Computed values

Formula & Space group & Case & Functional & Logarithmic mean energy of the phonons that couple in r2SCAN, with any correction for spin-orbit coupling [meV] & Product of λ and the phonons' mean square energy in r2SCAN, with any correction for spin-orbit coupling [meV²] \\
\hline
Ag$_{3}$Cs$_{7}$ & P$\bar{3}$m1, No. 164 & spin-orbit: if heavy & r2SCAN meta-GGA & 3.1 & 4 \\